Computed values

Task: estimate the PBEsol result for GaCoU in P-62m.
Answer: unit cell volume (9 atoms) 141.5 Å³

Task: estimate the PET-OMat-S (machine-learned potential) result for LiGe6 in Cmcm.
Answer: volume of the conventional unit cell 642.9 Å³, number of formula units Z 4 and volume per atom 22.96 Å³

Task: estimate the r2SCAN result for Al2Mn7 in P-3m1 (remark: doubtful).
Answer: conventional cell volume 119.8 Å³ and number of atoms in the cell 9

Q: What does r²SCAN+rVV10 give for MoCuTe2S6 in P1?
A: The conventional cell volume (80 atoms) is 1935 Å³.

Task: estimate the r2SCAN result for Ga2CrNb3C2 in P3m1.
Answer: unit cell volume (Z = 1) 111.2 Å³

Task: estimate the SevenNet-l3i5 (machine-learned potential) result for AgGaO2 in P3m1.
Answer: unit cell volume 55.44 Å³ and number of atoms in the cell 4

Q: What does PBEsol give for Mn4BeSe2Te3 in Cm (remark: not the ground state)?
A: The cell volume V is 522.7 Å³ and the number of atoms in the cell is 20.

Task: estimate the r2SCAN result for Y3S4 in Cmmm.
Answer: unit cell volume (14 atoms) 336.6 Å³ and volume per atom 24.04 Å³

Q: What does MACE-MPA-0 (machine-learned potential) give for BaZrPb2O6 in P4mm?
A: The cell volume V is 159.2 Å³ and the number of atoms in the cell is 10.

Q: What does MS0 give for GaMgIr2 in Fm-3m?
A: The unit cell volume (Z = 4) is 221.3 Å³.

Task: estimate the r2SCAN result for AlScTl2F8 in I4/mmm.
Answer: cell volume (Z = 2) 377.1 Å³ and volume per atom 15.71 Å³

Task: estimate the r2SCAN result for LiRb3Sb4O12 in R3.
Answer: unit cell volume (hexagonal axes) 991.8 Å³ and number of atoms in the cell 60